| compound | space group | case | method | remark | result | experiment |
|---|---|---|---|---|---|---|
| Ni₄VO₈ | R3m | - | DFT-r2SCAN | - | heat of formation -1.32 eV/atom | - |
| NaPO₃ | P1̄ | F incorporated on the O sublattice, site 2i at 0.13 0.73 0.51 | r2SCAN with HSE06 band edges | - | charge-state transition level (+/-) referenced to the VBM 4.39 eV; charge-state transition level (+/-) under the CBM 2.81 eV | - |
| MgZnTe₂ | P3m1 | - | r2SCAN+rVV10 and r2SCAN | - | strongest IR peak position 259 cm⁻¹; highest infrared intensity among the vibrational modes 309 km/mol; IR intensity summed over all modes 810 km/mol; highest LO frequency of the IR-active modes 295 cm⁻¹ | - |
| SnO₂ | Pnma | - | vdW-DF2 | doubtful: it includes the strain energy of another functional's geometry | heat of formation -1.38 eV/atom | SnO2 (P42/mnm): formation enthalpy -577.6 kJ/mol (298 K) |
| Nb₃Si | I4̄ | (110)-oriented surface, Nb-terminated, with Nb and Nb beneath | DFT-r2SCAN | - | γ_surf 2.29 J/m^2 | - |
| Cu4Zn2SiGeS8 | C2 | - | DFT-r2SCAN | - | electron effective mass 0.26 m_0 | - |
| Hf₂Co₂Al | Immm | - | DFT-r2SCAN | - | G 59.9 GPa; E-modulus 160 GPa; Poisson's coefficient ν 0.33; mass density 10.8 g cm⁻³; bulk modulus (K) 158 GPa; Ranganathan–Ostoja-Starzewski anisotropy index 0.99 | - |
| Tl₂ZrI₂Br₄ | C2/m | - | r2SCAN+rVV10 | - | calculated E_g 2.45 eV | - |